crystal & symmetry & theory & ΔE$_f$ [eV/atom] \\
\hline
Sr$_8$Sn$_2$Ge (strontium tin germanide) & C2/m & r2SCAN & -0.49 \\